C49 Si2Zr by PBEsol => unit cell volume (Z = 4) 196.0 Å³
BaCaO6SeSr (space group #216) by r2SCAN => volume of the unit cell 533.6 Å³, number of formula units Z 4
Se (space group #12) by r²SCAN+rVV10 => unit cell volume 135.3 Å³, number of atoms in the cell 6
MoS2 (space group #194) by r2SCAN => cell volume 114.1 Å³, number of atoms in the cell 6
Ti4In (space group Immm) by PBEsol => unit cell volume (Z = 2) 175.4 Å³
AlAu3O4 (space group #2) by r2SCAN => conventional cell volume (Z = 2) 206.9 Å³
AgAl3Te5 (space group #20) by r2SCAN => unit-cell volume (36 atoms) 1135 Å³
Al2MgN4Si (space group #7) by r2SCAN => volume of the conventional unit cell (Z = 2) 167.5 Å³
Si (space group P21/m) by PBEsol => volume of the conventional unit cell (10 atoms) 205.9 Å³
Hf4MoNb4 (space group #139) by r2SCAN => unit cell volume 349.4 Å³, number of atoms in the cell 18, volume per atom 19.41 Å³
Rb2Se6Y2Zr (space group #12) by r²SCAN+rVV10 => unit cell volume (Z = 2) 687.3 Å³
Ag2GaZnZr12 (space group #202) by BEEF-vdW => volume of the conventional unit cell (64 atoms) 1362 Å³, volume per atom 21.27 Å³
AsRhTe (space group #198) by r2SCAN => unit cell volume (Z = 4) 238.8 Å³
CuCd2GaSe4 (space group I-42m) by r²SCAN+rVV10 => unit cell volume (16 atoms) 396.6 Å³, volume per atom 24.79 Å³
SSbSc2 (space group #166) by PBEsol => conventional cell volume (hexagonal axes) 245.9 Å³, number of formula units Z 3, volume per atom 20.49 Å³
CdO6Si2Sn (space group #148) by r²SCAN+rVV10 => unit-cell volume (hexagonal axes, Z = 6) 730.6 Å³